With SevenNet-l3i5 (machine-learned potential), we obtain for Ga$_2$InAs$_3$ (No. 156) a volume of the unit cell of 154.4 Å³ and a number of formula units Z of 1.
Calculations on TaMoC$_2$ (No. 164) with PBEsol yield a volume of the unit cell of 43.50 Å³ and a number of atoms in the cell of 4.
Calculations on PdBa (No. 62) with r2SCAN yield a volume of the unit cell (Z = 4) of 244.6 Å³.
Calculations on AlGa$_2$N$_3$ (No. 186) with PET-OMAD-S (machine-learned potential) yield a volume of the unit cell (12 atoms) of 133.0 Å³ and a volume per atom of 11.08 Å³.
With HSE06+D3, we obtain for Cu3PdSbSe5 (P212121) a volume of the unit cell (40 atoms) of 795.2 Å³.
With r2SCAN, we obtain for In$_2$Pt$_2$La (No. 11) a volume of the unit cell of 431.4 Å³ and a number of formula units Z of 4.
Calculations on MoTaN$_2$ (No. 164) with PBEsol yield a volume of the unit cell (4 atoms) of 40.71 Å³ and a volume per atom of 10.18 Å³.
Calculations on beta-cristobalite SiO$_2$ (No. 122) with PBEsol yield a volume of the unit cell (Z = 4) of 182.2 Å³.
Calculations on α-cristobalite GeO$_2$ (No. 92) with MACE-MPA-0 (machine-learned potential) yield a volume of the unit cell of 193.2 Å³ and a number of atoms in the cell of 12.
Calculations on Ni$_2$PtCo$_2$Mn$_3$ (No. 69) with HSE06 (remark: doubtful: the cell isn't fully relaxed) yield a volume of the unit cell (Z = 4) of 431.3 Å³ and a volume per atom of 13.48 Å³.
Calculations on orthorhombic Cu$_2$GeSe$_3$ (No. 44) with PET-MAD-S 1.6 (machine-learned potential) yield a volume of the unit cell (Z = 2) of 259.4 Å³ and a volume per atom of 21.62 Å³.
With PBEsol, we obtain for RbAgHgSe2 (I-4m2) a volume of the unit cell of 263.8 Å³ and a number of formula units Z of 2.
With r²SCAN+D3(BJ)-ATM, we obtain for Cu2Ge3O8 (C2/m) (remark: not the ground state) a volume of the unit cell (Z = 2) of 265.9 Å³.
Calculations on AgK$_3$Cl$_4$ (No. 221) with PET-OMAD-S (machine-learned potential) yield a volume of the unit cell of 217.7 Å³ and a number of atoms in the cell of 8.
With PBEsol, we obtain for Bi$_2$HgSr$_2$ (No. 72) a volume of the unit cell of 694.6 Å³ and a number of formula units Z of 4.
With r2SCAN, we obtain for ZnCu$_2$SiS$_2$Se$_2$ (No. 42) a volume of the unit cell of 622.3 Å³ and a number of formula units Z of 4.
With PBEsol, we obtain for Rh2In2Sn (P-3m1) a volume of the unit cell of 94.21 Å³, a number of atoms in the cell of 5 and a volume per atom of 18.84 Å³.
With PBE, we obtain for Fe$_6$As$_2$P (No. 44) a volume of the unit cell of 429.5 Å³ and a number of atoms in the cell of 36.
With MS0, we obtain for W2GaC (P63/mmc) a volume of the unit cell (8 atoms) of 104.6 Å³.
Calculations on CoW$_2$Ta$_3$ (No. 123) with r²SCAN+rVV10 yield a volume of the unit cell of 94.94 Å³ and a number of atoms in the cell of 6.
With mBEEF, we obtain for Mg$_2$KCsAs$_2$ (No. 99) a volume of the unit cell of 179.3 Å³, a number of formula units Z of 1 and a volume per atom of 29.88 Å³.
Calculations on BiNaTe$_2$ (No. 140) with HSEsol yield a volume of the unit cell of 520.5 Å³ and a number of formula units Z of 4.
With SOGGA, we obtain for Cd3HgSb4AsP3 (Cm) a volume of the unit cell of 541.4 Å³ and a number of formula units Z of 2.
Calculations on SnCu$_8$ (No. 139) with r2SCAN yield a volume of the unit cell of 226.4 Å³ and a number of formula units Z of 2.
Calculations on Au$_2$Sr$_2$PSb (No. 38) with PET-OMAD-S (machine-learned potential) yield a volume of the unit cell of 300.5 Å³ and a number of atoms in the cell of 12.
Calculations on ZnCdGe$_2$As$_4$ (No. 82) with LDA+U yield a volume of the unit cell (16 atoms) of 368.3 Å³.
Calculations on MoP2O7 (P21) with r²SCAN+U yield a volume of the unit cell (Z = 2) of 276.0 Å³.
With HSE06, we obtain for Al$_2$CoMn (No. 123) (remark: doubtful) a volume of the unit cell of 54.12 Å³ and a number of formula units Z of 1.
Calculations on Sc4S5 (I4/m) with r2SCAN yield a volume of the unit cell (Z = 2) of 348.1 Å³.
With r2SCAN, we obtain for SnNiSr (No. 12) a volume of the unit cell (Z = 4) of 301.7 Å³.
Calculations on In$_2$SSe$_2$ (No. 8) with vdW-DF3-opt1 yield a volume of the unit cell (10 atoms) of 275.3 Å³.
Calculations on TaSi$_4$C$_4$Sn (No. 156) with PET-OMat-S (machine-learned potential) yield a volume of the unit cell of 131.4 Å³ and a number of atoms in the cell of 10.